Calculated properties

## orthorhombic Ba₃O (space group Cmme, no. 67)
HSE06 results
volume of the unit cell: 897.3 Å³
number of formula units Z: 4

## rhombohedral BaSnI (space group R3̄m, no. 166)
r²SCAN results
volume of the unit cell (hexagonal axes): 792.0 Å³
number of atoms in the cell: 18
volume per atom: 44.00 Å³

## hexagonal Mg₂NiAl₃ (space group P6₃/mmc, no. 194)
r²SCAN+rVV10 results
volume of the unit cell (12 atoms): 192.1 Å³

## monoclinic CuMnF₄ (space group P2/c, no. 13)
r²SCAN+U results
volume of the unit cell (Z = 2): 160.2 Å³
volume per atom: 13.35 Å³

## monoclinic La₂SiO₄I₂ (space group P2₁/c, no. 14)
r²SCAN+D4 results
volume of the unit cell (Z = 8): 1630 Å³

## CrO2 (space group P42nm)
PET-OMat-S (machine-learned potential) results
remark: not the ground state
volume of the unit cell (6 atoms): 59.92 Å³

## hexagonal ZrTiNSe (space group P6̄m2, no. 187)
MACE-MPA-0 (machine-learned potential) results
volume of the unit cell (Z = 2): 117.7 Å³
volume per atom: 14.71 Å³

## cubic In₄SbP₃ (space group P4̄3m, no. 215)
PBEsol+D3(BJ)-ATM results
volume of the unit cell: 214.2 Å³
number of formula units Z: 1